Computed values

| Formula | Symmetry | Theory | Remark | Result |
|---|---|---|---|---|
| NbRuRhPt | Pmmm | DFT (r2SCAN) | - | Drude plasma frequency 5.51 eV; √⟨v_F²⟩ 6.17 ×10⁵ m/s; product of electrical resistivity ρ and carrier mean free path λ 10.5 ×10⁻¹⁶ Ω m²; lowest plasma frequency ω_p 5.09 eV; ħω_p (max) 6.11 eV; resistivity × MFP along the best axis 8.60 ×10⁻¹⁶ Ω m² |
| Pb4Ti2ZrSnO12 | Fmm2, no. 42 | SevenNet-0 (machine-learned potential) | - | cell volume per atom 14.0 Å³ per atom |
| C14 Laves phase BaMg2 | - | DFT (r2SCAN) | - | bare Drude plasma energy 2.92 eV; lowest unscreened intraband plasma energy over electric-field directions 1.96 eV; lowest bulk plasmon energy 8.78 eV; negative of the ratio of the real to the imaginary part of the permittivity at 633 nm 1.0; solar absorptance α_s (opaque) 32 %; luminous transmittance T_lum for a 10 nm thin film 39 % |
| MnInO2(BO3) | P21/c, no. 14 | r2SCAN+U | the magnetic order is undecided | largest atomic magnetic moment 2.67 Bohr magnetons; magnetization 0.44 T; ferromagnetic stabilization energy relative to the lowest competing magnetic order 0.0 meV per magnetic atom |
| Ba3PdAu3 | Imm2, no. 44 | DFT (r2SCAN) | - | cell volume per atom 30.9 Å³ per atom |
| Y2TaRu5B2 | P4/mbm, no. 127 | DFT (r2SCAN) | - | mean Bader basin volume V_Bader of Y 12.9 Å^3; mean Bader basin volume V_Bader of Ta 14.0 Å^3; mean Bader basin volume V_Bader of Ru 17.5 Å^3; mean Bader basin volume V_Bader of B 8.4 Å^3 |
| MoSe2 on phosphorene | - | r2SCAN+rVV10 with HSE06 band edges | - | conduction band step from phosphorene to MoSe2 0.00219 eV |
| CaSnGeO5 | C2/c, no. 15 | DFT (r2SCAN) | elastically unstable | elastic constant C44 24.2 GPa; elastic constant C55 78.3 GPa; elastic constant C66 16.4 GPa; elastic constant C15 38.2 GPa; elastic constant C25 6.4 GPa; elastic constant C35 -12.2 GPa |